First-principles data

AlMnSr2Te5 (space group #36); r²SCAN+rVV10; elastic modulus c44 9.6 GPa; elastic modulus c55 21.9 GPa; elastic modulus c66 16.8 GPa